| Compound | Space group | Functional | Result |
|---|---|---|---|
| MnCr2O8 | Pnnm | r2SCAN+U | unit-cell volume (Z = 2) 295.5 Å³; volume per atom 13.43 Å³ |
| Ga4SbAs3 | P-43m | PBE+D3(BJ) | unit-cell volume 197.0 Å³; number of formula units Z 1; volume per atom 24.62 Å³ |
| orthorhombic NbMn$_6$Ir$_6$ | #63 | r2SCAN meta-GGA | unit-cell volume 746.7 Å³; number of formula units Z 4; volume per atom 14.36 Å³ |
| delta-Pd$_2$Al$_3$ | - | rev-vdW-DF2 | unit-cell volume 80.97 Å³; number of formula units Z 1 |
| rhombohedral Ca$_3$TbNiO$_6$ | #167 | PBE+U | unit-cell volume (hexagonal axes, 66 atoms) 842.2 Å³ |
| Na3GdCl6 | R-3 | DFT (PBE) | unit-cell volume (hexagonal axes, Z = 3) 854.4 Å³; volume per atom 28.48 Å³ |
| cubic HfTiIr$_6$ | #225 | HSE12s | unit-cell volume 465.8 Å³; number of formula units Z 4 |
| Pt3Si | I4/mcm | PET-OMAD-S (machine-learned potential) | unit-cell volume 231.8 Å³; number of atoms in the cell 16; volume per atom 14.49 Å³ |
| Ta3W2CN4 | P3m1 | HSE06 hybrid DFT | unit-cell volume (Z = 1) 104.9 Å³ |
| LiBi | P4/mmm | DFT-LDA | unit-cell volume (2 atoms) 44.87 Å³ |
| rhombohedral Y$_2$TeSe | #166 | optB88-vdW | unit-cell volume (hexagonal axes) 321.0 Å³; number of atoms in the cell 12 |
| Cs2AgGaF6 | Fm-3m | HSE06+D3 | unit-cell volume (Z = 4) 675.6 Å³ |